| Compound | Symmetry | System | Functional | Remark | Result |
|---|---|---|---|---|---|
| fcc aluminum (100) deposited on B2 HoMg (100) | - | - | r²SCAN+rVV10 | - | work of separation W_sep 2.44 J/m²; shortest film–substrate distance 2.81 Å; contact potential difference (CPD) 1.34 eV |
| orthorhombic PdPt3Si2 | Pmc2_1 | - | r²SCAN | - | principal EFG component Vzz at the Pd site -2.44 ×10²¹ V/m²; abs(CQ) for Pd 38.9 MHz; Pd NQR frequency ν_NQR (highest line) 11.4 MHz |
| Ba7CaIr2O12 | R32 | (01-12) surface, ending in 2 Ba (out of Ba3Ca) over O, from the bulk band edges | HSE06 | The ionisation energy lies outside the usual range, so it may be wrong | surface ionization potential (IP) 1.91 eV |
| α-Si3N4 | P31c | S at the N position (SN), site 6c at 0.0 0.69 0.04 | DD-RSH-CAM | - | E(+/-) - E_VBM 5.24 eV; E_CBM - E(+/-) 2.06 eV; E(-/2-) - E_VBM 5.68 eV; E_CBM - E(-/2-) 1.61 eV; E(2-/3-) - E_VBM 5.91 eV; E_CBM - E(2-/3-) 1.39 eV |
| InGa3N4 | P3m1 | - | r²SCAN | - | principal EFG component Vzz at the In site 3.33 ×10²¹ V/m²; EFG asymmetry parameter η at the In site 0.00; abs(CQ) for In 62.1 MHz; In NQR frequency ν_NQR (highest line) 10.3 MHz |
| LiCrP2S6 | C2/c | - | r²SCAN+rVV10 | - | dE_g/dP -64.8 meV/GPa; theoretical volume deformation potential of the band gap aV 1.36 eV; theoretical volume deformation potential of the minimum direct band gap 1.21 eV; fractional change in magnetic moment per fractional change in volume 0.08; inverse volume compressibility 20.9 GPa |
| tetragonal RhCu2Ga | P4/mmm | +2% uniaxial strain along [110] | HSE06 | - | theoretical band gap 0.00 eV |
| In4B3Sb3As4 | R3m | - | PET-OMat-S (machine-learned potential) | - | lowest q = 0 optical phonon frequency ν_opt (minus sign if imaginary) -39.29 cm⁻¹ |
| orthorhombic La2Zn3Si | Fmmm | - | r²SCAN | - | volume 22.7 Å³ per atom |
| cubic Sc2AgAu | Fm-3m | - | r²SCAN | - | elastic constant C11 137 GPa; elastic constant C12 87.3 GPa; elastic constant C44 52.9 GPa |
| trigonal TaCrSiC3 | P3m1 | on the lattice of TaMoSiC3 | PBEsol | - | D(E) averaged from about 0.2 eV below to about 0.2 eV above EF 0.458 states/eV per atom; near-EF spin polarization 43.93 %; max. atomic spin moment ms 1.505 μ_B |
| trigonal GaSF | P3m1 | at 1 GPa | rVV10 | - | volume 19.2 Å³ per atom |